{"compound": "IrCu3Al4", "space_group": "Cmmm", "method": "MACE-MPA-0 (machine-learned potential)", "volume of the conventional unit cell [Å³]": 212.3, "number of atoms in the cell": 16}
{"compound": "Ca₃Mn₄N₇", "space_group": "P1, #1", "method": "r²SCAN", "volume of the conventional unit cell (14 atoms) [Å³]": 155.8}
{"compound": "BiSnSe", "space_group": "P-3m1, #164", "method": "r2SCAN+rVV10", "volume of the conventional unit cell [Å³]": 185.0, "number of formula units Z": 2, "volume per atom [Å³]": 30.84}
{"compound": "SrMgF₄", "space_group": "P4/mmm, #123", "method": "PBE+D3(BJ)", "volume of the conventional unit cell (6 atoms) [Å³]": 81.28}
{"compound": "Ta₂Nb₃N₅", "space_group": "C2/m, #12", "method": "r²SCAN", "volume of the conventional unit cell [Å³]": 215.2, "number of formula units Z": 2}
{"compound": "KLiWO4", "space_group": "I-4", "method": "r²SCAN", "volume of the conventional unit cell (Z = 2) [Å³]": 237.9}
{"compound": "Pt₂PdSi₄", "space_group": "R-3m, #166", "method": "PBEsol", "volume of the conventional unit cell (hexagonal axes) [Å³]": 331.0, "number of atoms in the cell": 21}
{"compound": "RbScGeCl₆", "space_group": "P312, #149", "method": "r2SCAN+rVV10", "volume of the conventional unit cell [Å³]": 273.6, "number of formula units Z": 1}
{"compound": "Al₃In₅P₈", "space_group": "C2/m, #12", "method": "PET-OMat-S (machine-learned potential)", "volume of the conventional unit cell [Å³]": 639.9, "number of formula units Z": 2}
{"compound": "CsSrInBr₆", "space_group": "P312, #149", "method": "optB88-vdW", "remark": "doubtful: it relaxed to a cell whose proportions differ from the given one's by over 8%", "volume of the conventional unit cell [Å³]": 371.0, "number of atoms in the cell": 9}
{"compound": "RbCeS₂", "space_group": "R-3m, #166", "method": "r2SCAN+rVV10", "volume of the conventional unit cell (hexagonal axes, Z = 3) [Å³]": 355.1}
{"compound": "Na₂SrGeS₄", "space_group": "R3c, #161", "method": "r2SCAN+rVV10", "volume of the conventional unit cell (hexagonal axes) [Å³]": 3300, "number of formula units Z": 18, "volume per atom [Å³]": 22.92}
{"compound": "TaN", "space_group": "P6₃mc, #186", "method": "r2SCAN+rVV10", "volume of the conventional unit cell (4 atoms) [Å³]": 51.76}
{"compound": "Na₂BaHg₃As₃", "space_group": "P-62m, #189", "method": "r²SCAN", "volume of the conventional unit cell (Z = 1) [Å³]": 252.5}
{"compound": "Pt₄In₅Ga₃", "space_group": "P-43m, #215", "method": "r²SCAN", "volume of the conventional unit cell (12 atoms) [Å³]": 243.5, "volume per atom [Å³]": 20.29}
{"compound": "CdZnSnO₄", "space_group": "Imma, #74", "method": "SevenNet-0 (machine-learned potential)", "volume of the conventional unit cell [Å³]": 375.1, "number of atoms in the cell": 28, "volume per atom [Å³]": 13.39}